First-principles data

crystal	space group	theory	surface energy of the lowest termination of (001) [J/m²]
Al₅La₃O₁₂	No. 230	DFT (r2SCAN)	1.205